Simulation summary

r²SCAN run on ZnNdAsO in P4/nmm, No. 129, at 600 K finished: frequency below which heat is carried in 100 nm grains (50%) = 76 cm-1, frequency below which heat is carried in 100 nm grains (90%) = 404 cm-1
r2SCAN+U run on Ni2Rb2TeO6 in C2/m, No. 12, at 600 K finished: frequency below which heat is carried in 100 nm grains (50%) = 94 cm-1, frequency below which heat is carried in 100 nm grains (90%) = 246 cm-1
r2SCAN+U run on La3CoO6 in Cmc21, at 300 K finished: frequency below which heat is carried in 100 nm grains (50%) = 54 cm-1, frequency below which heat is carried in 100 nm grains (90%) = 204 cm-1
r²SCAN run on Be5Pt in F-43m, No. 216, at 600 K finished: frequency below which heat is carried in 100 nm grains (50%) = 122 cm-1, frequency below which heat is carried in 100 nm grains (90%) = 560 cm-1
r²SCAN run on WMg2CaN4 in Pmn2_1, No. 31, at 600 K finished: frequency below which heat is carried in 100 nm grains (50%) = 85 cm-1, frequency below which heat is carried in 100 nm grains (90%) = 249 cm-1
r²SCAN run on Bi2O6S in C2/c, No. 15, at 300 K finished: frequency below which heat is carried in 100 nm grains (50%) = 73 cm-1, frequency below which heat is carried in 100 nm grains (90%) = 419 cm-1
r²SCAN run on BaRhP2O8 in C2/m, No. 12, at 300 K finished: frequency below which heat is carried in 100 nm grains (50%) = 106 cm-1, frequency below which heat is carried in 100 nm grains (90%) = 391 cm-1
r²SCAN run on CuAgBa4O6 in Cmcm, No. 63, at 600 K finished: frequency below which heat is carried in 100 nm grains (50%) = 49 cm-1, frequency below which heat is carried in 100 nm grains (90%) = 209 cm-1
r2SCAN+rVV10 run on AlSiS3 in P-31m, No. 162, at 300 K finished: frequency below which heat is carried in 100 nm grains (50%) = 95 cm-1, frequency below which heat is carried in 100 nm grains (90%) = 214 cm-1
r2SCAN+rVV10 run on TaAu3Te4 in P-43m, No. 215, at 300 K finished: frequency below which heat is carried in 100 nm grains (50%) = 23 cm-1, frequency below which heat is carried in 100 nm grains (90%) = 36 cm-1
r²SCAN run on Y3O4Br in Cmcm, No. 63, at 600 K finished: frequency below which heat is carried in 100 nm grains (50%) = 115 cm-1, frequency below which heat is carried in 100 nm grains (90%) = 360 cm-1
r²SCAN run on pyrite-type SnO2 in Pa-3, at 300 K finished: frequency below which heat is carried in 100 nm grains (50%) = 135 cm-1, frequency below which heat is carried in 100 nm grains (90%) = 259 cm-1
r²SCAN run on La3AgGeS7 in P63, at 600 K finished: frequency below which heat is carried in 100 nm grains (50%) = 44 cm-1, frequency below which heat is carried in 100 nm grains (90%) = 97 cm-1
r2SCAN+rVV10 run on CuErBaSe3 in Cmcm, No. 63, at 300 K finished: frequency below which heat is carried in 100 nm grains (50%) = 49 cm-1, frequency below which heat is carried in 100 nm grains (90%) = 112 cm-1
r2SCAN+rVV10 run on Cs2Ag2ThSe4 in C2/m, at 300 K finished: frequency below which heat is carried in 100 nm grains (50%) = 34 cm-1, frequency below which heat is carried in 100 nm grains (90%) = 66 cm-1
r2SCAN+U run on tapiolite-(Mn) (manganese tantalate), at 300 K finished: frequency below which heat is carried in 100 nm grains (50%) = 86 cm-1, frequency below which heat is carried in 100 nm grains (90%) = 267 cm-1